Simulation summary

| Compound | Space group | Theory | Result |
|---|---|---|---|
| ordered Mg0.25Zn0.75O | P3m1 | rigid-ion Morse (force field) | unit cell volume (16 atoms) 187.8 Å³ |
| Er2HfS5 | Pnma | DFT (r2SCAN) | conventional cell volume 634.6 Å³; number of formula units Z 4 |
| pre-perovskite PbTiO3 | - | hybrid DFT (HSE06) | volume of the unit cell 591.6 Å³; number of formula units Z 8; volume per atom 14.79 Å³ |
| CaMnO2 | I41/amd | DFT (LDA) | volume of the conventional unit cell 369.4 Å³; number of atoms in the cell 32 |
| CaC4 | R-3m | r2SCAN+rVV10 | conventional cell volume (hexagonal axes, Z = 9) 579.1 Å³ |
| PbMgF4 | Pmn2_1 | DFT-PBE | volume of the conventional unit cell 164.6 Å³; number of atoms in the cell 12 |
| Ni2Ag2SnSb | P4mm | OFR2 | unit cell volume (6 atoms) 100.1 Å³; volume per atom 16.68 Å³ |
| RbVWBr6 | P3m1 | DFT (r2SCAN) | cell volume V (9 atoms) 305.7 Å³ |